Computed values

In2(SO4)3·5H2O (P-1) was studied in r2SCAN+rVV10, where its shear modulus of elasticity equals 17.9 GPa, its modulus of elasticity equals 45.4 GPa, its negative ratio of transverse to axial strain equals 0.27, its density ρ equals 3.00 g/cc, its bulk modulus equals 32.6 GPa and its A^U equals 0.48.